{"compound": "SbSe", "space_group": "P-3m1, No. 164", "method": "r2SCAN+rVV10", "rms displacement along one axis at 0 K (Sb) [Å]": 0.045, "rms displacement along one axis at 0 K (Se) [Å]": 0.047}
{"compound": "Ba3AlF9", "space_group": "Pnma", "method": "r2SCAN", "rms displacement along one axis at 0 K (Ba) [Å]": 0.039, "rms displacement along one axis at 0 K (Al) [Å]": 0.046, "rms displacement along one axis at 0 K (F) [Å]": 0.069}